Simulation summary

| Formula | Space group | Functional | ρλ along the worst axis [×10⁻¹⁶ Ω m²] |
|---|---|---|---|
| SnAlAg3 | P2_1/m | DFT-r2SCAN | 20.0 |
| Cu5Fe | C2/m | DFT-r2SCAN | 19.3 |